Computed values

With DFT (PBE), we obtain for ZnBa₂GeO₅ [Pmm2, #25] a unit-cell volume of 144.1 Å³ and a number of atoms in the cell of 9.
With r2SCAN+U, we obtain for LaMnGaO5 [Pbam] a unit-cell volume of 380.2 Å³ and a number of formula units Z of 4.